DFT results

Within r2SCAN with HSE06 band edges, Ba-site K (KBa) in BaCa₂MgSi₂O₈ (P3̄, no. 147) (in the growth that favours it most) (remark: further charges may be stable) is found to have a defect formation energy at the valence band maximum (q = 0) of 1.27 eV and a defect formation energy at the valence band maximum (q = -1) of 2.70 eV.

Se-site As (AsSe) in K₂GeSe₃ (P1̄, no. 2) (site 2i at 0.28 0.96 0.47, in the growth that favours it most) was studied in r2SCAN+rVV10 with HSE06 band edges, where its defect formation energy at the valence band maximum (q = +3) equals 0.80 eV, its defect formation energy at the valence band maximum (q = +1) equals 0.40 eV, its defect formation energy at the valence band maximum (q = 0) equals 1.16 eV and its defect formation energy at the valence band maximum (q = -1) equals 2.54 eV.

Within r2SCAN with HSE06 band edges, Al-site Dy (DyAl) in Al₂Ge₂O₇ (C2/c, no. 15) (in the growth that favours it most) (remark: further charges may be stable) is found to have a defect formation energy at the valence band maximum (q = 0) of 1.95 eV.

Within r2SCAN with HSE06 band edges, Si-site Al (AlSi) in Cu₂ZnSiTe₂S₂ (C2, no. 5) (in the growth that favours it most) is found to have a defect formation energy at the valence band maximum (q = 0) of 0.98 eV and a defect formation energy at the valence band maximum (q = -1) of 1.06 eV.

A Sc vacancy defect (VSc) in scandium niobium oxide Sc₁₁Nb₃O₂₄ (P1, no. 1) (site 1a at 0.02 0.8 0.68, in the growth that favours it most) was studied in r2SCAN with HSE06 band edges, where its defect formation energy at the valence band maximum (q = +3) equals 2.01 eV, its defect formation energy at the valence band maximum (q = +2) equals 2.39 eV, its defect formation energy at the valence band maximum (q = +1) equals 3.72 eV, its defect formation energy at the valence band maximum (q = 0) equals 5.02 eV, its defect formation energy at the valence band maximum (q = -2) equals 8.20 eV and its defect formation energy at the valence band maximum (q = -3) equals 9.62 eV.

Interstitial Li in Zn3O(SO4)2 (P21/m) (in the growth that favours it most) was studied in r2SCAN with HSE06 band edges (remark: further charges may be stable), where its defect formation energy at the valence band maximum (q = +1) equals -2.16 eV and its defect formation energy at the valence band maximum (q = 0) equals 2.92 eV.

Within r2SCAN+rVV10 with HSE06 band edges, S on the Mo site (SMo) in tungsten molybdenum sulfide WMoS₄ (P6̄m2, no. 187) (in the growth that favours it most) (remark: further charges may be stable) is found to have a defect formation energy at the valence band maximum (q = 0) of 3.45 eV, a defect formation energy at the valence band maximum (q = -1) of 4.19 eV and a defect formation energy at the valence band maximum (q = -2) of 5.62 eV.

Within r2SCAN with HSE06 band edges, P on the As site (PAs) in chalcopyrite Ga₂AsP (in the growth that favours it most) is found to have a defect formation energy at the valence band maximum (q = 0) of -0.02 eV.

Within r2SCAN with HSE06 band edges, Li on Sr's site in Sr7GeN6 (Pbcn) (site 8d at 0.04 0.24 0.52, in equilibrium with the phases into which the crystal would decompose) (remark: further charges may be stable) is found to have a defect formation energy at the valence band maximum (q = +2) of 1.96 eV, a defect formation energy at the valence band maximum (q = +1) of 2.45 eV, a defect formation energy at the valence band maximum (q = 0) of 1.96 eV and a defect formation energy at the valence band maximum (q = -1) of 2.44 eV.

Within r2SCAN with HSE06 band edges, interstitial O in BaGe2O5 (Cmce) (in the growth that favours it most) (remark: further charges may be stable) is found to have a defect formation energy at the valence band maximum (q = 0) of 3.38 eV, a defect formation energy at the valence band maximum (q = -1) of 5.67 eV and a defect formation energy at the valence band maximum (q = -2) of 7.75 eV.

A S vacancy defect (VS) in indium monosulfide (R3m, no. 160) (site 3a at 0 0 0.5, in the growth that favours it most) was studied in r2SCAN+rVV10 with HSE06 band edges, where its defect formation energy at the valence band maximum (q = +2) equals 1.70 eV, its defect formation energy at the valence band maximum (q = 0) equals 1.09 eV, its defect formation energy at the valence band maximum (q = -1) equals 2.57 eV and its defect formation energy at the valence band maximum (q = -2) equals 4.34 eV.

The Te self-interstitial (Teᵢ) in gallium aluminum telluride GaAlTe₃ (Cc, no. 9) (in the growth that favours it most) was studied in r2SCAN+rVV10 with HSE06 band edges, where its defect formation energy at the valence band maximum (q = +2) equals 1.26 eV, its defect formation energy at the valence band maximum (q = +1) equals 1.36 eV, its defect formation energy at the valence band maximum (q = 0) equals 1.69 eV, its defect formation energy at the valence band maximum (q = -1) equals 3.25 eV and its defect formation energy at the valence band maximum (q = -2) equals 4.83 eV.

Within r2SCAN with HSE06 band edges, interstitial Bi in La4Bi2O9 (P1) (in the growth that favours it most) (remark: further charges may be stable) is found to have a defect formation energy at the valence band maximum (q = +3) of -3.52 eV, a defect formation energy at the valence band maximum (q = +2) of -2.12 eV, a defect formation energy at the valence band maximum (q = +1) of -0.81 eV, a defect formation energy at the valence band maximum (q = 0) of 1.76 eV and a defect formation energy at the valence band maximum (q = -1) of 3.67 eV.

Bi-site Pb (PbBi) in bismuth titanium oxide Bi₁₂TiO₂₀ (I23, no. 197) (in the growth that favours it most) was studied in r2SCAN with HSE06 band edges, where its defect formation energy at the valence band maximum (q = 0) equals 1.20 eV and its defect formation energy at the valence band maximum (q = -1) equals 2.04 eV.

Within r2SCAN with HSE06 band edges, an As vacancy defect (VAs) in RhSbAs (P2₁/c, no. 14) (in the growth that favours it most) is found to have a defect formation energy at the valence band maximum (q = 0) of 2.24 eV and a defect formation energy at the valence band maximum (q = -1) of 2.25 eV.

Interstitial Li (Liᵢ) in rock salt yttrium nitride (Fm3̄m, no. 225) (in the growth that favours it most) was studied in r2SCAN with HSE06 band edges, where its defect formation energy at the valence band maximum (q = +1) equals 0.87 eV and its defect formation energy at the valence band maximum (q = 0) equals 1.97 eV.

K on the Bi site (KBi) in potassium bismuth copper sulfide KBi₂CuS₄ (Cmc2₁, no. 36) (site 4a at 0 0.38 0.83, in the growth that favours it most) was studied in r2SCAN with HSE06 band edges (remark: further charges may be stable), where its defect formation energy at the valence band maximum (q = -1) equals 2.20 eV and its defect formation energy at the valence band maximum (q = -2) equals 2.54 eV.

Within r2SCAN with HSE06 band edges, Na-site Gd (GdNa) in sodium tantalum oxide Na₂Ta₄O₁₁ (R3̄c, no. 167) (in the growth that favours it most) (remark: further charges may be stable) is found to have a defect formation energy at the valence band maximum (q = +2) of -7.85 eV.

Interstitial H (Hᵢ) in rubidium hafnium fluoride RbHfF₅ (Cmce, no. 64) (in the growth that favours it most) was studied in r2SCAN with HSE06 band edges, where its defect formation energy at the valence band maximum (q = +1) equals -3.45 eV, its defect formation energy at the valence band maximum (q = 0) equals 3.42 eV and its defect formation energy at the valence band maximum (q = -1) equals 9.10 eV.

S on the In site (SIn) in roquesite (copper indium sulfide) (in the growth that favours it most) was studied in r2SCAN with HSE06 band edges, where its defect formation energy at the valence band maximum (q = +1) equals 1.65 eV, its defect formation energy at the valence band maximum (q = 0) equals 2.08 eV, its defect formation energy at the valence band maximum (q = -1) equals 2.91 eV, its defect formation energy at the valence band maximum (q = -2) equals 4.15 eV and its defect formation energy at the valence band maximum (q = -3) equals 5.83 eV.

Within r2SCAN with HSE06 band edges, N on O's site in AgAuIn2O4 (P-6m2) (site 2h at 1/3 2/3 0.34, in equilibrium with the phases into which the crystal would decompose) (remark: further charges may be stable) is found to have a defect formation energy at the valence band maximum (q = -1) of 5.00 eV.

A Zn vacancy defect (VZn) in Zn₄Se₃S (R3m, no. 160) (site 3a at 0 0 0.25, in the growth that favours it most) was studied in r2SCAN with HSE06 band edges, where its defect formation energy at the valence band maximum (q = +2) equals 1.91 eV, its defect formation energy at the valence band maximum (q = -1) equals 2.30 eV and its defect formation energy at the valence band maximum (q = -2) equals 3.43 eV.

In-site Cr (CrIn) in indium(III) selenide (Imm2, no. 44) (in the growth that favours it most) was studied in r2SCAN+rVV10 with HSE06 band edges, where its defect formation energy at the valence band maximum (q = +1) equals 1.30 eV, its defect formation energy at the valence band maximum (q = 0) equals 1.45 eV, its defect formation energy at the valence band maximum (q = -1) equals 2.24 eV and its defect formation energy at the valence band maximum (q = -2) equals 4.08 eV.

Within r2SCAN with HSE06 band edges, Cl on O's site in X2-Lu2SiO5 (C2/c) (site 8f at 0.02 0.1 0.9, in the growth that favours it most) is found to have a defect formation energy at the valence band maximum (q = +1) of -2.59 eV and a defect formation energy at the valence band maximum (q = -1) of 8.87 eV.